DFT results

Ta3Ni4Si4 (space group No. 71); r2SCAN; states at the Fermi level 0.73 per eV per atom
Ti5Ta5Si6 (space group No. 38); r2SCAN; states at the Fermi level 0.70 per eV per atom
Ca3HfPt4 (space group No. 123); r2SCAN; states at the Fermi level 0.42 per eV per atom
Y3Ni2Zn4 (space group No. 12); r2SCAN; states at the Fermi level 0.75 per eV per atom